Simulation summary

compound  symmetry  functional  ħω_p [eV]  rms Fermi velocity ⟨v_F²⟩^(1/2) [×10⁵ m/s]  figure of merit ρ<sub>0λ</sub> [×10⁻¹⁶ Ω m²]  lowest plasma frequency ω<sub>p</sub> [eV]  ω<sub>p</sub>,max [eV]  ρλ product along the best axis [×10⁻¹⁶ Ω m²]
Ag<sub>7</sub>FeF<sub>12</sub>  R-3  r2SCAN+U  0.50  0.86  182  0.22  0.60  133